Simulation summary

Hf2NiZr in #123 by SevenNet-0 (machine-learned potential) -> unit cell volume (Z = 1) 77.91 Å³
Au4PdIn in C2/m by DFT-LDA -> unit cell volume 201.9 Å³, number of atoms in the cell 12
Al2AsSb in #115 by r²SCAN+D3(BJ) -> unit cell volume 102.8 Å³, number of formula units Z 1
F6NaNb in #148 by r²SCAN -> unit cell volume (hexagonal axes) 405.1 Å³, number of atoms in the cell 24
BaBiCdF in #129 by B3PW91 -> unit cell volume (8 atoms) 219.0 Å³
Bi2SnSr2 in #127 by r²SCAN+rVV10 -> unit cell volume (10 atoms) 341.9 Å³, volume per atom 34.19 Å³
AgAu3Pd4Ta4 in #5 by PET-OMat-S (machine-learned potential) -> unit cell volume 396.8 Å³, number of formula units Z 2
TiIn in P4/mmm by r²SCAN -> unit cell volume 38.38 Å³, number of formula units Z 1
double perovskite Ba2YSbO6 in Fm-3m by r²SCAN -> unit cell volume 599.8 Å³, number of formula units Z 4, volume per atom 14.99 Å³
CdPbS2 in #140 by PET-OMAD-S (machine-learned potential) -> unit cell volume (16 atoms) 349.1 Å³
Mo2N7W5 in #187 by MACE-MPA-0 (machine-learned potential) -> unit cell volume 138.2 Å³, number of formula units Z 1
FeNbV in #74 by MACE-MPA-0 (machine-learned potential) -> unit cell volume (Z = 4) 171.0 Å³
CdHgSeTe in #25 by PET-OMat-S (machine-learned potential) -> unit cell volume 133.8 Å³, number of formula units Z 1, volume per atom 33.46 Å³
Be2C3Si2 in #115 by r²SCAN -> unit cell volume 369.2 Å³, number of atoms in the cell 42, volume per atom 8.790 Å³
AsBiIr2S2 in #4 by PET-OMAD-S (machine-learned potential) -> unit cell volume (Z = 2) 212.8 Å³
NiPdGeSi in Pm by GGA-PBEsol -> unit cell volume 111.3 Å³, number of formula units Z 2
calcite-type FeBO3 in R-3c by r²SCAN+U -> unit cell volume (hexagonal axes, Z = 6) 270.3 Å³
Co2Fe5Mn2Th3 in #12 by r²SCAN -> unit cell volume (Z = 2) 401.3 Å³, volume per atom 16.72 Å³
MoO8Tl2W in #71 by r²SCAN -> unit cell volume 316.6 Å³, number of formula units Z 2
Al5W in #182 by r²SCAN -> unit cell volume 181.3 Å³, number of atoms in the cell 12, volume per atom 15.11 Å³
B2GaInSb4 in #38 by AM05 -> unit cell volume 388.0 Å³, number of formula units Z 2
AsP2TeY4 in #65 by r²SCAN -> unit cell volume (16 atoms) 398.2 Å³, volume per atom 24.89 Å³
Ba10Ca4MnMo5O30 in I4/m by r²SCAN+U -> unit cell volume 1458 Å³, number of atoms in the cell 100
Ga2LaMg in #123 by rev-vdW-DF2 -> unit cell volume (4 atoms) 92.66 Å³
Cl6CuInTl2 in #164 by GGA-PBE -> unit cell volume (Z = 1) 283.3 Å³
Ga4Ni in #139 by r²SCAN -> unit cell volume (10 atoms) 166.7 Å³
InNb4O5F in P4/mmm by r²SCAN -> unit cell volume (Z = 1) 147.6 Å³, volume per atom 13.42 Å³
AuBr2ClCs4 in #10 by mBEEF -> unit cell volume (8 atoms) 392.8 Å³
In4NAs2Sb in P-4m2 by MACE-MPA-0 (machine-learned potential) -> unit cell volume 214.7 Å³, number of formula units Z 1
cubic Pb2ScNbO6 in Fm-3m by SevenNet-0 (machine-learned potential) -> unit cell volume 557.1 Å³, number of atoms in the cell 40, volume per atom 13.93 Å³
AuZn3Zr4 in #25 by r²SCAN -> unit cell volume (Z = 1) 153.5 Å³, volume per atom 19.19 Å³
AuTa2Zn in #35 by rSCAN -> unit cell volume 134.8 Å³, number of formula units Z 2